Simulation summary

Q: What does r²SCAN give for MnPd5In4 (space group P4/mmm)?
A: The Drude plasma frequency is 6.54 eV, the root mean square (RMS) electron velocity on the Fermi surface is 8.89 ×10⁵ m/s, the figure of merit ρ$_{0λ}$ is 10.7 ×10⁻¹⁶ Ω m², the smallest principal plasma frequency is 5.91 eV, the largest intraband plasma frequency is 6.83 eV and the best-axis ρλ is 9.66 ×10⁻¹⁶ Ω m².